Computed values

compound	space group	functional	result
YRuZn	Imma	r2SCAN	ρλ along the worst axis 14.0 ×10⁻¹⁶ Ω m²; spin polarization of the current -18 %
Au4Mg3	I4/mmm, no. 139	r2SCAN	ρλ along the worst axis 12.0 ×10⁻¹⁶ Ω m²